Calculated properties

DFT (r2SCAN) run on Ge3 Ni4 Y2 Zn1 (P-4m2) finished: shear modulus = 49.7 GPa, Young's modulus = 133 GPa, Poisson ratio = 0.33, density = 7.36 g/cm³, hydrostatic bulk modulus = 132 GPa, universal anisotropy index = 0.67
rev-vdW-DF2 run on C1 Si2 Sn1 (Pmm2) (remark: doubtful: the average over energy may be far from the value at the Fermi level itself, and can even change the other way) finished: density of states within about 0.2 eV of the Fermi level = 0.424 states/eV per atom
r2SCAN+U run on Cl6 Cs3 U1 (P2_1/c) finished: mean Bader charge (Cs) = 0.88 e, mean Bader charge (U) = 2.13 e, mean Bader charge (Cl) = -0.80 e
r2SCAN+rVV10 run on Rb1 Sc1 Te2 (I4/mcm) finished: magnetic moment = 0.00 μB/atom